Simulation summary

DFT-HSE06 gives MgRb2HF3 in No. 71 a cell volume of 232.9 Å³, a number of formula units Z of 2 and a volume per atom of 16.64 Å³.
r2SCAN+rVV10 predicts that Cu5SeS4 in No. 166 has a cell volume (hexagonal axes) of 1047 Å³ and a number of formula units Z of 6.